DFT results

Sr2Au9 in Pmmm / DFT (PBEsol) / conventional cell volume 237.2 Å³ / number of atoms in the cell 11
W5Cu in C2/m / HSE06 hybrid DFT / volume of the unit cell 185.9 Å³ / number of atoms in the cell 12
SrMnSbAs in Imm2 / r2SCAN meta-GGA / unit cell volume 413.0 Å³ / number of formula units Z 4
Ta2C in R-3m / r2SCAN meta-GGA / cell volume V (hexagonal axes, Z = 3) 125.2 Å³
K2Na4Ir2O7 in C2/m / r2SCAN meta-GGA / cell volume V (30 atoms) 486.3 Å³
CsZn4Bi3 in P4/mmm / DFT-LDA / unit cell volume (8 atoms) 221.6 Å³
Ga4Se3S2 in C2/m / DFT (PBEsol) / unit cell volume (18 atoms) 356.7 Å³
RbScHf2O6 in P3m1 / r2SCAN+rVV10 / unit-cell volume (Z = 1) 126.9 Å³ / volume per atom 12.69 Å³